Simulation summary

We ran optB88-vdW on C3 Ge2 Sn5 in P3m1 and found that its volume of the conventional unit cell is 213.5 Å³ and its number of atoms in the cell is 10.